Simulation summary

crystal & symmetry & case & functional & E$_{vac}$ − E$_{F}$ [eV] \\
\hline
orthorhombic YWB$_{4}$ (010) & Pbam, no. 55 & film thickness 11.6 Å & r2SCAN meta-GGA & 4.34 \\
tetragonal Ti$_{3}$As (100) & P4$_{2}$/n, no. 86 & Ti-terminated, with As and Ti beneath & r2SCAN meta-GGA & 3.60 \\
orthorhombic ThP$_{7}$ (010) & P2$_{1}$2$_{1}$2$_{1}$, no. 19 & terminated by a half-occupied layer of P, with P beneath & r2SCAN meta-GGA & 5.30 \\
LaGe & Cmcm & (021) surface & r2SCAN meta-GGA & 2.22 \\
tetragonal ZrTi$_{2}$In$_{5}$ (100) & I4/mmm, no. 139 & film thickness 10.6 Å & DFT-LDA & 4.31 \\
La2PdGa7 & P4mm & (100) surface, ending in LaPdGa3 over LaGa4 & r2SCAN meta-GGA & 4.00 \\
tetragonal Co$_{3}$PdNi$_{3}$ (100) & I4mm, no. 107 & film thickness 6.3 Å & r2SCAN meta-GGA & 4.54 \\
CaRh2In2 & P4/mbm & (110) surface, ending in half a plane of Ca over RhIn & r2SCAN meta-GGA & 2.61 \\
rhombohedral Mg$_{3}$Ag$_{4}$In (01-18) & R-3m, no. 166 & - & r2SCAN+rVV10 & 4.28 \\
orthorhombic Mg$_{8}$Au$_{3}$Bi$_{2}$ (010) & Cmmm, no. 65 & film thickness 21.9 Å & r2SCAN meta-GGA & 4.42 \\
full-Heusler YPd$_{2}$Bi (100) & - & YBi-terminated, with 2 Pd beneath & r2SCAN meta-GGA & 2.96 \\
cubic Sc$_{3}$Se$_{4}$ (110) & Pm-3m, no. 221 & - & r2SCAN meta-GGA & 3.76 \\